Computed values

Task: estimate the r²SCAN result for intermetallic LaPtCuGa2 in P4/nmm.
Answer: La 5d contribution to N(EF) in states per eV per La atom 1.00, La 4f contribution to N(EF) in states per eV per La atom 0.079, Pt 5d contribution to N(EF) in states per eV per Pt atom 0.35, Cu 3d contribution to N(EF) in states per eV per Cu atom 0.14, Ga 4s contribution to N(EF) in states per eV per Ga atom 0.039 and Ga 4p contribution to N(EF) in states per eV per Ga atom 0.43

Q: What does r²SCAN give for LaMoFe11 in Imm2?
A: The La 5d contribution to N(EF) in states per eV per La atom is 0.45, the La 4f contribution to N(EF) in states per eV per La atom is 0.062, the Mo 4d contribution to N(EF) in states per eV per Mo atom is 1.41 and the Fe 3d contribution to N(EF) in states per eV per Fe atom is 0.47.

Task: estimate the r²SCAN result for NpB2 (neptunium diboride) in P6/mmm.
Answer: Np 6d contribution to N(EF) in states per eV per Np atom 0.20, Np 5f contribution to N(EF) in states per eV per Np atom 1.19 and B 2p contribution to N(EF) in states per eV per B atom 0.15

Task: estimate the r2SCAN+rVV10 result for AlTeSe4 in P2/m.
Answer: Al 3p contribution to N(EF) in states per eV per Al atom 0.009, Te 5s contribution to N(EF) in states per eV per Te atom 0.21, Te 5p contribution to N(EF) in states per eV per Te atom 0.042 and Se 4p contribution to N(EF) in states per eV per Se atom 0.36

Q: What does r²SCAN give for intermetallic ZrTiPdAg in P4mm?
A: The Zr 4d contribution to N(EF) in states per eV per Zr atom is 0.39, the Ti 3d contribution to N(EF) in states per eV per Ti atom is 0.72, the Pd 4d contribution to N(EF) in states per eV per Pd atom is 0.085 and the Ag 4d contribution to N(EF) in states per eV per Ag atom is 0.028.

Q: What does r²SCAN give for La2Ni3As4 in P-4m2?
A: The La 5d contribution to N(EF) in states per eV per La atom is 0.34, the La 4f contribution to N(EF) in states per eV per La atom is 0.097, the Ni 3d contribution to N(EF) in states per eV per Ni atom is 0.54, the As 4s contribution to N(EF) in states per eV per As atom is 0.022 and the As 4p contribution to N(EF) in states per eV per As atom is 0.26.

Task: estimate the r²SCAN result for intermetallic Sc2MgAg in Fm-3m.
Answer: Sc 3d contribution to N(EF) in states per eV per Sc atom 1.18 and Ag 4d contribution to N(EF) in states per eV per Ag atom 0.10

Q: What does r²SCAN give for U2PS in R-3m?
A: The U 6d contribution to N(EF) in states per eV per U atom is 0.43, the U 5f contribution to N(EF) in states per eV per U atom is 0.75, the P 3p contribution to N(EF) in states per eV per P atom is 0.053 and the S 3p contribution to N(EF) in states per eV per S atom is 0.046.